Simulation summary

DD-RSH-CAM predicts that a missing oxygen atom (v_O) in LaSiBO5 (No. 144) (site 3a at -0.05 0.95 0.45) (remark: further charges may be stable) has a (0/+2) CTL above the VBM of 5.45 eV and a (0/+2) CTL below the CBM of 3.73 eV.
r2SCAN with HSE06 band edges predicts that interstitial hydrogen (H_i) in GaInZn3O6 (No. 160) has a (0/+1) CTL above the VBM of 2.77 eV and a donor ionization energy (0/+1) of 0.03 eV.
HSE06 gives substitutional barium on the potassium site (Ba_K) in KSi2P3 (No. 15) (site 8f at 0.17 0.44 0.43) (remark: further charges may be stable) a (0/+1) CTL above the VBM of 1.64 eV and a donor ionization energy (0/+1) of 0.04 eV.
DD-RSH-CAM predicts that substitutional silicon on the vanadium site (Si_V) in V2MgAg2BaO8 (No. 147) has an acceptor ionization energy (-1/0) of 1.58 eV and a (-1/0) CTL below the CBM of 4.22 eV.
r2SCAN with HSE06 band edges predicts that substitutional sulfur on the nitrogen site (S_N) in cubic zirconium(IV) nitride has a (0/+1) CTL above the VBM of 1.56 eV and a donor ionization energy (0/+1) of 0.00 eV.
r2SCAN+rVV10 with HSE06 band edges gives substitutional arsenic on the tellurium site (As_Te) in monoclinic gallium telluride (site 4i at 0.34 0 0.32) an acceptor ionization energy (-1/0) of 0.05 eV and a (-1/0) CTL below the CBM of 1.63 eV.
r2SCAN with HSE06 band edges gives a silicon-on-zinc antisite defect (Si_Zn) in stannite copper zinc silicon sulfide (No. 121) a (+1/+2) CTL above the VBM of 0.87 eV, a (+1/+2) CTL below the CBM of 1.68 eV, a (0/+1) CTL above the VBM of 1.14 eV, a donor ionization energy (0/+1) of 1.40 eV, an acceptor ionization energy (-1/0) of 2.18 eV and a (-1/0) CTL below the CBM of 0.37 eV.
DD-RSH-CAM gives substitutional fluorine on the tellurium site (F_Te) in Zn3TeS2 (No. 9) a (-1/+1) CTL above the VBM of 2.22 eV and a (-1/+1) CTL below the CBM of 0.86 eV.
HSE06 gives substitutional chlorine on the selenium site (Cl_Se) in ScSe2 (No. 12) (site 4i at 0.19 0 0.72) a (0/+1) CTL above the VBM of 0.88 eV and a donor ionization energy (0/+1) of 0.02 eV.
HSE06 predicts that substitutional nickel on the silicon site (Ni_Si) in a-SiO2 (mean over sites) (remark: this method failed its lab check; a learned potential made the glass; HSE06 spreads holes too much in silica) has an acceptor ionization energy (-1/0) of 2.07 eV, a (-1/0) CTL below the CBM of 5.42 eV, a (-2/-1) CTL above the VBM of 5.33 eV and a (-2/-1) CTL below the CBM of 2.16 eV.
DD-RSH-CAM gives a missing sulfur atom (v_S) in Rb2GeS3 (No. 12) (site 4i at 0.39 0 0.59) (remark: further charges may be stable) a (+1/+2) CTL above the VBM of 1.38 eV, a (+1/+2) CTL below the CBM of 3.40 eV, a (0/+1) CTL above the VBM of 1.91 eV and a donor ionization energy (0/+1) of 2.87 eV.
HSE06 predicts that substitutional niobium on the zirconium site (Nb_Zr) in orthorhombic perovskite SZO (No. 62) has a (0/+1) CTL above the VBM of 4.22 eV, a donor ionization energy (0/+1) of 1.09 eV, an acceptor ionization energy (-1/0) of 4.68 eV, a (-1/0) CTL below the CBM of 0.63 eV, a (-2/-1) CTL above the VBM of 5.14 eV and a (-2/-1) CTL below the CBM of 0.17 eV.
r2SCAN+rVV10 with HSE06 band edges gives interstitial O in Bi2O2(TeO3) (Aem2) (remark: further charges may be stable) a (-2/0) CTL above the VBM of 1.88 eV and a (-2/0) CTL below the CBM of 1.26 eV.
r2SCAN with HSE06 band edges predicts that substitutional oxygen on the fluorine site (O_F) in α-yttrium fluorosulfide (No. 129) has a (0/+1) CTL above the VBM of 0.22 eV, a donor ionization energy (0/+1) of 2.06 eV, an acceptor ionization energy (-1/0) of 0.38 eV and a (-1/0) CTL below the CBM of 1.91 eV.
r2SCAN+rVV10 with HSE06 band edges gives a missing nitrogen atom (v_N) in C8H20Cl4N2Pb (No. 14) (remark: further charges may be stable; By its imaginary polar vibration the perfect crystal would distort at 0 K, and these numbers are for the undistorted form) a (-1/+1) CTL above the VBM of 0.89 eV and a (-1/+1) CTL below the CBM of 3.00 eV.
HSE06 gives a native oxygen interstitial (O_i) in gallium vanadate (No. 12) a (+1/+2) CTL above the VBM of 1.09 eV, a (+1/+2) CTL below the CBM of 2.62 eV, a (0/+1) CTL above the VBM of 1.68 eV, a donor ionization energy (0/+1) of 2.03 eV, a (-2/0) CTL above the VBM of 1.95 eV and a (-2/0) CTL below the CBM of 1.77 eV.
r2SCAN with HSE06 band edges predicts that substitutional potassium on the barium site (K_Ba) in TiMg3BaN4 (No. 8) (remark: further charges may be stable) has an acceptor ionization energy (-1/0) of 0.58 eV and a (-1/0) CTL below the CBM of 2.75 eV.
r2SCAN predicts that the scandium-silicon pair (Sc_Hf–Si_Hf) in HZO (No. 7) (an ordered alloy) (remark: some electrons of Sc_Hf–Si_Hf(-2) may be the host's own) has a (-2/-1) CTL above the VBM of 4.15 eV.
r2SCAN with HSE06 band edges gives interstitial hydrogen (H_i) in tritin tetroxide (No. 135) a (-1/+1) CTL above the VBM of 1.65 eV and a (-1/+1) CTL below the CBM of 0.70 eV.
HSE06 predicts that substitutional titanium on the silicon site (Ti_Si) in a-Si4N2O5 (mean over sites) (remark: this method failed its lab check in oxides; a learned potential made the glass; HSE06 spreads holes too much in silica) has an acceptor ionization energy (-1/0) of 3.63 eV, a (-1/0) CTL below the CBM of 1.83 eV, a (-2/-1) CTL above the VBM of 5.03 eV and a (-2/-1) CTL below the CBM of 0.42 eV.
r2SCAN with HSE06 band edges gives substitutional zinc on the copper site (Zn_Cu) in copper(I) sulfide (No. 96) a (0/+1) CTL above the VBM of 1.72 eV and a donor ionization energy (0/+1) of 0.02 eV.
HSE06 predicts that substitutional chlorine on the selenium site (Cl_Se) in barium hexaselenohypodiphosphate (No. 14) (site 4e at 0.15 0.2 0.96) (remark: further charges may be stable) has a (-1/+1) CTL above the VBM of 1.47 eV and a (-1/+1) CTL below the CBM of 1.66 eV.
HSE06 gives Nb on Mo's site in BaMo4O8(PO4)2 (I-42m) a (0/+1) CTL above the VBM of 0.77 eV, a donor ionization energy (0/+1) of 2.45 eV, an acceptor ionization energy (-1/0) of 2.33 eV and a (-1/0) CTL below the CBM of 0.88 eV.
r2SCAN with HSE06 band edges gives interstitial hydrogen (H_i) in barium metasilicate (No. 19) a (-1/+1) CTL above the VBM of 4.29 eV and a (-1/+1) CTL below the CBM of 2.09 eV.